Computed values

| Compound | Space group | Method | Result |
|---|---|---|---|
| tetragonal Ge4 Pt1 | P4/nbm, no. 125 | DFT (PBEsol) | volume of the unit cell (Z = 2) 175.8 Å³ |
| trigonal In2 La1 Y1 Zn2 | P-3m1, no. 164 | DFT (r2SCAN) | unit cell volume (6 atoms) 145.9 Å³ |